{"compound": "ScCuGe2", "space_group": "Cmcm", "method": "r2SCAN meta-GGA", "unscreened plasma frequency [eV]": 4.16, "square root of the mean-square Fermi velocity [×10⁵ m/s]": 5.97, "λ × ρ_0 [×10⁻¹⁶ Ω m²]": 18.4, "ħω_p,min [eV]": 2.79, "largest principal plasma frequency [eV]": 5.28, "resistivity scaling figure of merit ρλ for the best axis [×10⁻¹⁶ Ω m²]": 12.2}
{"compound": "orthorhombic GaSc₂Y", "space_group": "Cmcm", "method": "r2SCAN meta-GGA", "unscreened plasma frequency [eV]": 2.86, "square root of the mean-square Fermi velocity [×10⁵ m/s]": 3.18, "λ × ρ_0 [×10⁻¹⁶ Ω m²]": 20.8, "ħω_p,min [eV]": 1.47, "largest principal plasma frequency [eV]": 4.11, "resistivity scaling figure of merit ρλ for the best axis [×10⁻¹⁶ Ω m²]": 10.9}
{"compound": "orthorhombic PtV₂Ti", "space_group": "Ama2", "method": "r2SCAN meta-GGA", "unscreened plasma frequency [eV]": 2.42, "square root of the mean-square Fermi velocity [×10⁵ m/s]": 2.31, "λ × ρ_0 [×10⁻¹⁶ Ω m²]": 21.1, "ħω_p,min [eV]": 2.14, "largest principal plasma frequency [eV]": 2.78, "resistivity scaling figure of merit ρλ for the best axis [×10⁻¹⁶ Ω m²]": 17.1}
{"compound": "monoclinic CoY₂Ge₃", "space_group": "Cm", "method": "r2SCAN meta-GGA", "unscreened plasma frequency [eV]": 2.84, "square root of the mean-square Fermi velocity [×10⁵ m/s]": 3.51, "λ × ρ_0 [×10⁻¹⁶ Ω m²]": 21.9, "ħω_p,min [eV]": 2.24, "largest principal plasma frequency [eV]": 3.19, "resistivity scaling figure of merit ρλ for the best axis [×10⁻¹⁶ Ω m²]": 17.2}
{"compound": "monoclinic ordered Ta₀.₅Nb₀.₅Sb₂", "space_group": "Cm", "method": "r2SCAN meta-GGA", "unscreened plasma frequency [eV]": 1.30, "square root of the mean-square Fermi velocity [×10⁵ m/s]": 3.58, "λ × ρ_0 [×10⁻¹⁶ Ω m²]": 111, "ħω_p,min [eV]": 1.10, "largest principal plasma frequency [eV]": 1.42, "resistivity scaling figure of merit ρλ for the best axis [×10⁻¹⁶ Ω m²]": 98.8}
{"compound": "trigonal In₃La₉C₂", "space_group": "P-3m1", "method": "r2SCAN meta-GGA", "unscreened plasma frequency [eV]": 2.12, "square root of the mean-square Fermi velocity [×10⁵ m/s]": 3.12, "λ × ρ_0 [×10⁻¹⁶ Ω m²]": 36.7, "ħω_p,min [eV]": 1.93, "largest principal plasma frequency [eV]": 2.21, "resistivity scaling figure of merit ρλ for the best axis [×10⁻¹⁶ Ω m²]": 33.8}
{"compound": "orthorhombic PtCaSi", "space_group": "Pnma", "method": "r2SCAN meta-GGA", "unscreened plasma frequency [eV]": 4.21, "square root of the mean-square Fermi velocity [×10⁵ m/s]": 5.33, "λ × ρ_0 [×10⁻¹⁶ Ω m²]": 16.2, "ħω_p,min [eV]": 3.50, "largest principal plasma frequency [eV]": 5.04, "resistivity scaling figure of merit ρλ for the best axis [×10⁻¹⁶ Ω m²]": 12.1}
{"compound": "monoclinic AuAg₂AsTe₄", "space_group": "P2/m", "method": "r2SCAN+rVV10", "unscreened plasma frequency [eV]": 2.92, "square root of the mean-square Fermi velocity [×10⁵ m/s]": 6.06, "λ × ρ_0 [×10⁻¹⁶ Ω m²]": 36.7, "ħω_p,min [eV]": 2.14, "largest principal plasma frequency [eV]": 3.48, "resistivity scaling figure of merit ρλ for the best axis [×10⁻¹⁶ Ω m²]": 27.2}